Computed values

## Cu₂CdSiSe₂Te₂ (C2)
DFT-HSE06 results
computed lowest direct bandgap: 1.324 eV
median photon energy of the optical transitions: 4.803 eV

## LaLuNb₂O₈ (Cm), (001)-plane biaxial strain: +2%
HISS results
computed lowest direct bandgap: 5.244 eV

## BaAl₂S₄ (Ama2)
DFT-HSE06 results
computed lowest direct bandgap: 4.541 eV
lab value: BaAl2S4 (cubic, Pa-3): band gap 4.1 eV

## LiYCl₄ (C2/m), -1% [010] uniaxial strain
DD-r2SCANH+SOC results
computed lowest direct bandgap: 7.208 eV